r2SCAN meta-GGA gives the (211) surface plane of strontium magnesium iron oxide Sr₄MgFe₃O₁₂ (space group No. 229) (a half layer of O termination above O) a vacuum work function of 5.46 eV.
r²SCAN+rVV10 with HSE06 band edges predicts that Ruᵢ in 2H-tungsten disulphide has a (2+/1+) thermodynamic transition level above the valence band edge of 0.19 eV, a (2+/1+) thermodynamic transition level below the conduction band edge of 1.38 eV, a (1+/0) thermodynamic transition level above the valence band edge of 0.39 eV, a (1+/0) thermodynamic transition level below the conduction band edge of 1.19 eV, a (0/1−) thermodynamic transition level above the valence band edge of 0.82 eV and a (0/1−) thermodynamic transition level below the conduction band edge of 0.76 eV.